ErPd3Si2 (space group Imma) / r2SCAN / K0 155 GPa
Mn2CoAl (space group P4mm) / PBEsol (remark: doubtful) / K0 192 GPa
PtInSn (space group F-43m) / r2SCAN / K0 108 GPa
C10H18O3 (space group P-1) / r2SCAN+rVV10 / K0 13 GPa
Nb2CS MAX phase (space group P63/mmc) / r2SCAN / K0 196 GPa
Y3CuO6 (space group P-1) / r2SCAN / K0 151 GPa
ScInO3 (space group R-3) / r2SCAN / K0 183 GPa
SrCaZnAsP (space group Cmc21) / r2SCAN / K0 52 GPa